Simulation summary

r²SCAN+U predicts that RuFeSr2O6 (C2/m, monoclinic) has a vibrational entropy at 50 K of 14 J/(mol K), a vibrational entropy at 100 K of 57 J/(mol K), a vibrational entropy at 200 K of 148 J/(mol K), a vibrational entropy at 298 K of 223 J/(mol K), a vibrational entropy at 600 K of 377 J/(mol K) and a vibrational entropy at 1000 K of 500 J/(mol K).
r²SCAN+U gives orthorhombic perovskite dysprosium cobaltite (DyCoO3) a vibrational entropy at 50 K of 5.0 J/(mol K), a vibrational entropy at 100 K of 19.5 J/(mol K), a vibrational entropy at 200 K of 55.0 J/(mol K), a vibrational entropy at 298 K of 88.0 J/(mol K), a vibrational entropy at 600 K of 162.0 J/(mol K) and a vibrational entropy at 1000 K of 222.5 J/(mol K).
r²SCAN+rVV10 gives mercurous tungstate (Hg2WO4) (C2/c, monoclinic) a vibrational entropy at 50 K of 36.4 J/(mol K), a vibrational entropy at 100 K of 81.2 J/(mol K), a vibrational entropy at 200 K of 151.2 J/(mol K), a vibrational entropy at 298 K of 203.0 J/(mol K), a vibrational entropy at 600 K of 310.1 J/(mol K) and a vibrational entropy at 1000 K of 395.5 J/(mol K). Experimentally, Hg2WO4 (phase not stated) has a standard entropy of 222 J/(mol K) (298 K).
DFT (r2SCAN) gives BaSrC2O6 (C2/c, monoclinic) a vibrational entropy at 50 K of 21 J/(mol K), a vibrational entropy at 100 K of 71 J/(mol K), a vibrational entropy at 200 K of 154 J/(mol K), a vibrational entropy at 298 K of 215 J/(mol K), a vibrational entropy at 600 K of 346 J/(mol K) and a vibrational entropy at 1000 K of 459 J/(mol K).
DFT (r2SCAN) gives ullmannite-type IrBiTe a vibrational entropy at 50 K of 12.9 J/(mol K), a vibrational entropy at 100 K of 42.3 J/(mol K), a vibrational entropy at 200 K of 86.1 J/(mol K), a vibrational entropy at 298 K of 114.3 J/(mol K), a vibrational entropy at 600 K of 165.6 J/(mol K) and a vibrational entropy at 1000 K of 203.7 J/(mol K).
DFT (r2SCAN) gives Al2SiO (I-42d, tetragonal) a vibrational entropy at 50 K of 5.6 J/(mol K), a vibrational entropy at 100 K of 20.4 J/(mol K), a vibrational entropy at 200 K of 54.4 J/(mol K), a vibrational entropy at 298 K of 84.0 J/(mol K), a vibrational entropy at 600 K of 146.4 J/(mol K) and a vibrational entropy at 1000 K of 195.6 J/(mol K).
DFT (r2SCAN) gives ZnMgSi2As4 (I-4, tetragonal) a vibrational entropy at 50 K of 24.0 J/(mol K), a vibrational entropy at 100 K of 74.4 J/(mol K), a vibrational entropy at 200 K of 164.8 J/(mol K), a vibrational entropy at 298 K of 232.0 J/(mol K), a vibrational entropy at 600 K of 363.2 J/(mol K) and a vibrational entropy at 1000 K of 463.2 J/(mol K).
r²SCAN+U gives SrMo3B4O12 (P1, triclinic) a vibrational entropy at 50 K of 18 J/(mol K), a vibrational entropy at 100 K of 74 J/(mol K), a vibrational entropy at 200 K of 200 J/(mol K), a vibrational entropy at 298 K of 312 J/(mol K), a vibrational entropy at 600 K of 574 J/(mol K) and a vibrational entropy at 1000 K of 802 J/(mol K).
DFT (r2SCAN) gives Sr6Sc2Al4O15 (C2) a vibrational entropy at 50 K of 40 J/(mol K), a vibrational entropy at 100 K of 151 J/(mol K), a vibrational entropy at 200 K of 381 J/(mol K), a vibrational entropy at 298 K of 570 J/(mol K), a vibrational entropy at 600 K of 972 J/(mol K) and a vibrational entropy at 1000 K of 1299 J/(mol K).
DFT (r2SCAN) predicts that Cu7Ni (Fm-3m, cubic) has a vibrational entropy at 50 K of 15.2 J/(mol K), a vibrational entropy at 100 K of 69.6 J/(mol K), a vibrational entropy at 200 K of 172.8 J/(mol K), a vibrational entropy at 298 K of 244.8 J/(mol K), a vibrational entropy at 600 K of 379.2 J/(mol K) and a vibrational entropy at 1000 K of 480.0 J/(mol K).
DFT (r2SCAN) gives K2RhF6 (P-3m1) a vibrational entropy at 50 K of 32.4 J/(mol K), a vibrational entropy at 100 K of 92.7 J/(mol K), a vibrational entropy at 200 K of 193.5 J/(mol K), a vibrational entropy at 298 K of 266.4 J/(mol K), a vibrational entropy at 600 K of 411.3 J/(mol K) and a vibrational entropy at 1000 K of 522.9 J/(mol K).
DFT (r2SCAN) predicts that CuV(PO4)2 (P21/m) has a vibrational entropy at 50 K of 10 J/(mol K), a vibrational entropy at 100 K of 41 J/(mol K), a vibrational entropy at 200 K of 115 J/(mol K), a vibrational entropy at 298 K of 182 J/(mol K), a vibrational entropy at 600 K of 343 J/(mol K) and a vibrational entropy at 1000 K of 482 J/(mol K).
r²SCAN+U gives delafossite silver chromite (AgCrO2) (R-3m, rhombohedral) a vibrational entropy at 50 K of 6.8 J/(mol K), a vibrational entropy at 100 K of 21.6 J/(mol K), a vibrational entropy at 200 K of 52.4 J/(mol K), a vibrational entropy at 298 K of 79.6 J/(mol K), a vibrational entropy at 600 K of 139.6 J/(mol K) and a vibrational entropy at 1000 K of 188.0 J/(mol K).
r²SCAN+rVV10 predicts that UMnBa3S6 (R-3c, rhombohedral) has a vibrational entropy at 50 K of 46 J/(mol K), a vibrational entropy at 100 K of 139 J/(mol K), a vibrational entropy at 200 K of 287 J/(mol K), a vibrational entropy at 298 K of 388 J/(mol K), a vibrational entropy at 600 K of 573 J/(mol K) and a vibrational entropy at 1000 K of 713 J/(mol K).
DFT (r2SCAN) gives AlCdGd3S7 (P6_3, hexagonal) a vibrational entropy at 50 K of 44 J/(mol K), a vibrational entropy at 100 K of 130 J/(mol K), a vibrational entropy at 200 K of 276 J/(mol K), a vibrational entropy at 298 K of 380 J/(mol K), a vibrational entropy at 600 K of 580 J/(mol K) and a vibrational entropy at 1000 K of 731 J/(mol K).
DFT (r2SCAN) gives AlAuS2 (R-3m, rhombohedral) a vibrational entropy at 50 K of 18.4 J/(mol K), a vibrational entropy at 100 K of 41.6 J/(mol K), a vibrational entropy at 200 K of 83.6 J/(mol K), a vibrational entropy at 298 K of 116.0 J/(mol K), a vibrational entropy at 600 K of 180.8 J/(mol K) and a vibrational entropy at 1000 K of 230.4 J/(mol K).
DFT (r2SCAN) predicts that G-phase Al16Ni7Sc6 has a vibrational entropy at 50 K of 32 J/(mol K), a vibrational entropy at 100 K of 165 J/(mol K), a vibrational entropy at 200 K of 476 J/(mol K), a vibrational entropy at 298 K of 716 J/(mol K), a vibrational entropy at 600 K of 1192 J/(mol K) and a vibrational entropy at 1000 K of 1554 J/(mol K).
r²SCAN+rVV10 predicts that Zr2MgK2Se6 (C2/m, monoclinic) has a vibrational entropy at 50 K of 51 J/(mol K), a vibrational entropy at 100 K of 154 J/(mol K), a vibrational entropy at 200 K of 310 J/(mol K), a vibrational entropy at 298 K of 414 J/(mol K), a vibrational entropy at 600 K of 601 J/(mol K) and a vibrational entropy at 1000 K of 739 J/(mol K).
r²SCAN+U gives FeNbO4 (C2/m) a vibrational entropy at 50 K of 4.8 J/(mol K), a vibrational entropy at 100 K of 22.8 J/(mol K), a vibrational entropy at 200 K of 69.0 J/(mol K), a vibrational entropy at 298 K of 109.2 J/(mol K), a vibrational entropy at 600 K of 198.0 J/(mol K) and a vibrational entropy at 1000 K of 270.6 J/(mol K).
DFT (r2SCAN) predicts that Cu2ZrTeSeS (C2/m) has a vibrational entropy at 50 K of 26.4 J/(mol K), a vibrational entropy at 100 K of 78.0 J/(mol K), a vibrational entropy at 200 K of 159.6 J/(mol K), a vibrational entropy at 298 K of 214.2 J/(mol K), a vibrational entropy at 600 K of 315.6 J/(mol K) and a vibrational entropy at 1000 K of 391.2 J/(mol K).
DFT (r2SCAN) predicts that NiAs-type PtSb (P6_3/mmc, hexagonal) has a vibrational entropy at 50 K of 16.0 J/(mol K), a vibrational entropy at 100 K of 39.4 J/(mol K), a vibrational entropy at 200 K of 70.2 J/(mol K), a vibrational entropy at 298 K of 89.4 J/(mol K), a vibrational entropy at 600 K of 123.8 J/(mol K) and a vibrational entropy at 1000 K of 149.2 J/(mol K).
r²SCAN+rVV10 predicts that Sr5N2Se2 (C2/m, monoclinic) has a vibrational entropy at 50 K of 41.4 J/(mol K), a vibrational entropy at 100 K of 119.7 J/(mol K), a vibrational entropy at 200 K of 240.3 J/(mol K), a vibrational entropy at 298 K of 321.3 J/(mol K), a vibrational entropy at 600 K of 472.5 J/(mol K) and a vibrational entropy at 1000 K of 585.9 J/(mol K).
r²SCAN+rVV10 gives PSe (P2_1/c, monoclinic) a vibrational entropy at 50 K of 11.8 J/(mol K), a vibrational entropy at 100 K of 26.0 J/(mol K), a vibrational entropy at 200 K of 48.8 J/(mol K), a vibrational entropy at 298 K of 65.6 J/(mol K), a vibrational entropy at 600 K of 98.4 J/(mol K) and a vibrational entropy at 1000 K of 123.4 J/(mol K).
DFT (r2SCAN) predicts that CuHg2GaS4 (I-4) has a vibrational entropy at 50 K of 58.4 J/(mol K), a vibrational entropy at 100 K of 122.4 J/(mol K), a vibrational entropy at 200 K of 223.2 J/(mol K), a vibrational entropy at 298 K of 293.6 J/(mol K), a vibrational entropy at 600 K of 427.2 J/(mol K) and a vibrational entropy at 1000 K of 528.0 J/(mol K).
r²SCAN+rVV10 gives Ag2CsI3 (Pnma, orthorhombic) a vibrational entropy at 50 K of 102.6 J/(mol K), a vibrational entropy at 100 K of 188.4 J/(mol K), a vibrational entropy at 200 K of 286.8 J/(mol K), a vibrational entropy at 298 K of 345.6 J/(mol K), a vibrational entropy at 600 K of 449.4 J/(mol K) and a vibrational entropy at 1000 K of 525.6 J/(mol K).
DFT (r2SCAN) predicts that LuGd7O12 (I2_12_12_1, orthorhombic) has a vibrational entropy at 50 K of 36 J/(mol K), a vibrational entropy at 100 K of 126 J/(mol K), a vibrational entropy at 200 K of 312 J/(mol K), a vibrational entropy at 298 K of 464 J/(mol K), a vibrational entropy at 600 K of 780 J/(mol K) and a vibrational entropy at 1000 K of 1026 J/(mol K).
DFT (r2SCAN) predicts that pyrite-type GeN2 has a vibrational entropy at 50 K of 0.6 J/(mol K), a vibrational entropy at 100 K of 4.2 J/(mol K), a vibrational entropy at 200 K of 17.4 J/(mol K), a vibrational entropy at 298 K of 32.1 J/(mol K), a vibrational entropy at 600 K of 70.8 J/(mol K) and a vibrational entropy at 1000 K of 105.6 J/(mol K).
DFT (r2SCAN) predicts that PdP2O6 (Pmna, orthorhombic) has a vibrational entropy at 50 K of 11.7 J/(mol K), a vibrational entropy at 100 K of 36.9 J/(mol K), a vibrational entropy at 200 K of 90.0 J/(mol K), a vibrational entropy at 298 K of 138.6 J/(mol K), a vibrational entropy at 600 K of 254.7 J/(mol K) and a vibrational entropy at 1000 K of 357.3 J/(mol K).
DFT (r2SCAN) gives normal spinel magnesium aluminate (MgAl2O4) a vibrational entropy at 50 K of 1.4 J/(mol K), a vibrational entropy at 100 K of 8.4 J/(mol K), a vibrational entropy at 200 K of 40.6 J/(mol K), a vibrational entropy at 298 K of 79.1 J/(mol K), a vibrational entropy at 600 K of 175.7 J/(mol K) and a vibrational entropy at 1000 K of 258.3 J/(mol K). In experiments on it, the standard entropy is 82 J/(mol K) (spinel, 298 K).
r²SCAN+rVV10 gives CsOH·3H2O (P2_1/c, monoclinic) a vibrational entropy at 50 K of 37 J/(mol K), a vibrational entropy at 100 K of 82 J/(mol K), a vibrational entropy at 200 K of 148 J/(mol K), a vibrational entropy at 298 K of 198 J/(mol K), a vibrational entropy at 600 K of 314 J/(mol K) and a vibrational entropy at 1000 K of 424 J/(mol K).
DFT (r2SCAN) gives Nb2Li2SeS3 (P3m1, trigonal) a vibrational entropy at 50 K of 8.0 J/(mol K), a vibrational entropy at 100 K of 39.2 J/(mol K), a vibrational entropy at 200 K of 120.0 J/(mol K), a vibrational entropy at 298 K of 184.8 J/(mol K), a vibrational entropy at 600 K of 314.4 J/(mol K) and a vibrational entropy at 1000 K of 414.4 J/(mol K).
DFT (r2SCAN) gives CaTa2O11P2 (C2/c, monoclinic) a vibrational entropy at 50 K of 18 J/(mol K), a vibrational entropy at 100 K of 69 J/(mol K), a vibrational entropy at 200 K of 181 J/(mol K), a vibrational entropy at 298 K of 277 J/(mol K), a vibrational entropy at 600 K of 498 J/(mol K) and a vibrational entropy at 1000 K of 685 J/(mol K).